DFT results

formula, symmetry, theory, result
SrHf(BO3)2, R-3c, r²SCAN+rVV10, cell volume V (hexagonal axes) 722.4 Å³; number of atoms in the cell 60
Sn2SeS3, R-3m, SevenNet-l3i5 (machine-learned potential), cell volume V (hexagonal axes) 915.6 Å³; number of formula units Z 6
PdRuFe4, Cmme, PBE, cell volume V 311.6 Å³; number of atoms in the cell 24
SrTiPt2Al, I-4m2, MACE-MPA-0 (machine-learned potential), cell volume V (10 atoms) 205.9 Å³
EuFe2Si2, I4/mmm, r²SCAN, cell volume V (10 atoms) 161.6 Å³
LiBTeO5, P2_1/c, r²SCAN, cell volume V 310.4 Å³; number of atoms in the cell 32
MgBi2O6, P4_2/mnm, PET-OMat-S+D3(BJ) (machine-learned potential), cell volume V (18 atoms) 236.2 Å³
Sr3OsO6, P-1, r²SCAN, cell volume V (Z = 1) 147.3 Å³
K2TaBiO6, Fm-3m, r²SCAN, cell volume V (Z = 4) 539.8 Å³
ScAl3N4, Amm2, optPBE-vdW, cell volume V 193.3 Å³; number of formula units Z 2; volume per atom 12.08 Å³
orthorhombic AgGaSe2, -, HSE06, cell volume V 403.4 Å³; number of atoms in the cell 16
AgMnSbO4F2, P-1, r²SCAN+U+rVV10, cell volume V 410.4 Å³; number of formula units Z 4; volume per atom 11.40 Å³
HfSnO4, P2/c, r²SCAN, cell volume V (12 atoms) 145.1 Å³
Ga2ScAlO6, Cm, SevenNet-l3i5 (machine-learned potential), cell volume V 222.7 Å³; number of atoms in the cell 20
Sn2Ge3Si3, Cmm2, r²SCAN, cell volume V 392.1 Å³; number of formula units Z 2
NaCa5GeAsO2, Pmma, r²SCAN, cell volume V (Z = 2) 402.6 Å³